Computed values

ruthenium monoaluminide (RuAl) (P6_3/mmc) / GGA-PBEsol / volume of the conventional unit cell (Z = 2): 55.01 Å³
Zn5SeTe4 (I-4m2) / GGA-PBEsol / unit cell volume: 535.7 Å³ / number of formula units Z: 2
Au3In2 (Fddd) / GGA-PBEsol (remark: doubtful: it relaxed to a cell whose proportions differ from the given one's by over 8%) / unit cell volume: 817.9 Å³ / number of atoms in the cell: 40
TiVPtSe6 (Cm) / r²SCAN+D3(BJ) / cell volume V: 385.1 Å³ / number of atoms in the cell: 18
PdNiSi (F-43m) / GGA-PBE / cell volume (12 atoms): 175.4 Å³ / volume per atom: 14.62 Å³
TlCoF5 (C2/c) / r²SCAN / cell volume V: 402.1 Å³ / number of formula units Z: 4 / volume per atom: 14.36 Å³
Cs2RuF2I4 (I4/mmm) / r²SCAN / cell volume V: 723.2 Å³ / number of formula units Z: 2
B2 MgAu (Pm-3m) / PBE+D4 / cell volume (2 atoms): 34.67 Å³
Au2Hg6S3O (Pmm2) / PBE+D3(BJ) / unit-cell volume (12 atoms): 272.1 Å³
potassium dichloroiodate(I) (KICl2) (R-3m) / r²SCAN / volume of the unit cell (hexagonal axes, Z = 3): 388.1 Å³
lutetium monosulfide (LuS) (F-43m) / r²SCAN / conventional cell volume: 207.9 Å³ / number of formula units Z: 4
YAu3O6 (C2/m) / MACE-MPA-0+D3(BJ) (machine-learned potential) / unit cell volume: 281.8 Å³ / number of atoms in the cell: 20
o-silicon monophosphide / PET-OMATPES (a learned potential that was trained on r²SCAN), at its own relaxed structure and not DFT's / unit cell volume: 1052 Å³ / number of atoms in the cell: 48
LiAl2O4H (R-3m) / r²SCAN / volume of the unit cell (hexagonal axes, 24 atoms): 189.8 Å³
K3Ca2USe6 (C2/m) / r²SCAN+rVV10 / volume of the conventional unit cell (24 atoms): 697.9 Å³
Ti3AlO6 (R3) / GFN1-xTB (tight binding) / unit cell volume (hexagonal axes, Z = 3): 286.2 Å³ / volume per atom: 9.539 Å³
Ca6Mg2O (Fm-3m) / MACE-MPA-0 (machine-learned potential) / unit-cell volume (Z = 4): 1097 Å³
calcium indium sulfide (CaIn2S4) (I422) / r²SCAN / unit cell volume (14 atoms): 345.0 Å³ / volume per atom: 24.64 Å³
LaO2 (P-1) / GGA-PBEsol / unit cell volume: 142.2 Å³ / number of atoms in the cell: 9
ScAuIn (F-43m) / r²SCAN / cell volume: 275.2 Å³ / number of formula units Z: 4 / volume per atom: 22.93 Å³
Ti2NbVW2Zn (I4mm) / r²SCAN / unit cell volume: 219.8 Å³ / number of atoms in the cell: 14 / volume per atom: 15.70 Å³
In5Sn3 (Cmcm) / r²SCAN / cell volume V: 1024 Å³ / number of formula units Z: 4
Ba2C (C2/m) / r²SCAN / unit-cell volume: 238.5 Å³ / number of atoms in the cell: 6 / volume per atom: 39.75 Å³
Yb3PbB (Pm-3m) / r²SCAN / unit cell volume (5 atoms): 125.5 Å³